First-principles data

Calculations on Ba2Cu3O4F2 [I4/mmm] with DFT (r2SCAN) yield a K_0 of 69 GPa.
With r2SCAN+rVV10, we obtain for CsCmS2 [R-3m] a Cm-site μ_spin magnitude (incl. SO coupling) of 6.53 μ_B.
With SevenNet-l3i5 (machine-learned potential), we obtain for Sn3Pb5O8 [I4mm] a K_0 of 26 GPa.
With r2SCAN + spin-orbit coupling, we obtain for hole-type charge carriers in Ba2SrSc2O6 [I4/mmm] a S (900 K, doping 1e+18 cm⁻³) of 701 uV/K, a S (900 K, doping 1e+19 cm⁻³) of 503 uV/K, a S (900 K, doping 1e+20 cm⁻³) of 308 uV/K and a S (900 K, doping 1e+21 cm⁻³) of 144 uV/K.
Calculations on Cs3Ca4F12 [Im-3m] with hybrid DFT (HSE06) yield a calculated energy gap of 0.00 eV.
With r2SCAN + spin-orbit coupling, we obtain for conduction electrons in BeP2 (beryllium diphosphide) [P41212] a S (600 K, doping 1e+18 cm⁻³) of -624 uV/K, a S (600 K, doping 1e+19 cm⁻³) of -426 uV/K, a S (600 K, doping 1e+20 cm⁻³) of -230 uV/K and a S (600 K, doping 1e+21 cm⁻³) of -73 uV/K.
With DFT-LDA, we obtain for CdZn5SSe5 [Pm] a volume of 22.5 Å³/atom.
Calculations on amorphous Si51La39Ti10 oxide with DFT (r2SCAN) (remark: a learned potential made the glass) yield an energy of formation per atom of -3.287 eV atom⁻¹.